Simulation summary

optB88-vdW run on kagome-staircase nickel orthovanadate, point defect In_Ni (site 2 of 2), 1 in 6 finished: cell spin magnetic moment = 9 Bohr magnetons, maximum atom-resolved spin moment = 1.446 Bohr magnetons
PBEsol+SOC run on dicesium uranium hexabromide (space group Fm-3m), point defect Gd_U, 1 in 4 (remark: doubtful) finished: cell spin magnetic moment = 10.88 Bohr magnetons, maximum atom-resolved spin moment = 6.728 Bohr magnetons, max. abs. orbital moment on a single atom = 2.442 Bohr magnetons
DFT (r2SCAN) run on LiMnPO5 (space group P-1), point defect N_P, 1 in 4 finished: cell spin magnetic moment = 0.000 Bohr magnetons, maximum atom-resolved spin moment = 2.417 Bohr magnetons
DFT-PBEsol run on Cs2UO2Cl4 (space group C2/m), N substituting for O, 12.5% N finished: cell spin magnetic moment = 1 Bohr magnetons
DFT (r2SCAN) run on TiVO3 (space group R-3), point defect N_O, 1 in 24 (remark: doubtful: the moment doesn't fit the electron count, so bands are partly filled on this k-mesh) finished: cell spin magnetic moment = 0.556 Bohr magnetons, maximum atom-resolved spin moment = 1.989 Bohr magnetons
PBEsol+SOC run on MgBeSe2 (space group I-42d), As substituting for Se, 1 in 16 finished: cell spin magnetic moment = 0.992 Bohr magnetons, maximum atom-resolved spin moment = 0.284 Bohr magnetons, max. abs. orbital moment on a single atom = 0.025 Bohr magnetons